Computed values

When intermetallic SrCd$_2$ (Imma, no. 74) is calculated with r²SCAN+D3(BJ)-ATM, the energy of formation is -0.38 eV/atom.
We ran r2SCAN on the zirconium manganese germanide ZrMnGe (P-62m, no. 189) and found that its energy of formation is -0.71 eV/atom.
We ran r2SCAN on the gadolinium gallium fluoride GdGaF$_6$ (R-3, no. 148) and found that its energy of formation is -3.60 eV/atom.
We ran RPA on intermetallic HfAu$_3$ (Pmmn, no. 59) (r²SCAN-relaxed geometry) and found that its energy of formation is -0.46 eV/atom.
When the hafnium molybdenum phosphide Hf$_9$Mo$_4$P (P6$_3$/mmc, no. 194) is calculated with r2SCAN, the energy of formation is -0.32 eV/atom.
When intermetallic NiPd$_4$Au$_2$ (Cmmm, no. 65) is calculated with r2SCAN, the energy of formation is -0.03 eV/atom.
We ran r²SCAN+rVV10 on C$_{16}$H$_8$N$_4$ (P2$_1$/c, no. 14) and found that its energy of formation is 0.16 eV/atom.
When intermetallic MoPt$_{12}$Al$_3$ (P4/mmm, no. 123) is calculated with r2SCAN, the energy of formation is -0.61 eV/atom.
When the lithium silver hafnium sulfide LiAg$_3$HfS$_4$ (P-43m, no. 215) is calculated with r2SCAN, the energy of formation is -0.84 eV/atom.
We ran r2SCAN on Co3Si (Pmmn) and found that its energy of formation is -0.16 eV/atom.
We ran r²SCAN+rVV10 on C$_{25}$H$_{28}$O$_4$ (P1, no. 1) and found that its energy of formation is -0.19 eV/atom.
When the francium lithium tantalum sulfide Fr$_2$LiTaS$_4$ (Fddd, no. 70) is calculated with r²SCAN+rVV10, the energy of formation is -1.46 eV/atom.